1. Co2CrAl (space group Fm-3m): r2SCAN meta-GGA color coordinate L* 78, CIE a* -3, b* value -8, C* (CIELAB color) 8
2. HfTiRu (space group Imma): r2SCAN meta-GGA color coordinate L* 80, CIE a* 0.00, b* value 2, C* (CIELAB color) 2
3. Mg2PdSn (space group Pmmn): r2SCAN meta-GGA color coordinate L* 86, CIE a* -1, b* value 3, C* (CIELAB color) 3
4. Ba3Cu6Ga5 (space group Immm): r2SCAN meta-GGA color coordinate L* 79, CIE a* 0.00, b* value 8, C* (CIELAB color) 8
5. ZrSnSe4 (space group Pmn21): r²SCAN+rVV10 color coordinate L* 62, CIE a* 4, b* value -1, C* (CIELAB color) 4
6. Sn4SbAsTe2 (space group P2/m): r²SCAN+rVV10 color coordinate L* 88, CIE a* 2, b* value -4, C* (CIELAB color) 5
7. La5Ga4 (space group C2/m): r2SCAN meta-GGA color coordinate L* 81, CIE a* -1, b* value 1, C* (CIELAB color) 2
8. Co3Rh (space group P63/mmc): r2SCAN meta-GGA color coordinate L* 87, CIE a* -1, b* value 0.00, C* (CIELAB color) 1
9. Sc5HfSb6 (space group C2/m): r²SCAN+rVV10 color coordinate L* 72, CIE a* 0.00, b* value 0.00, C* (CIELAB color) 0.00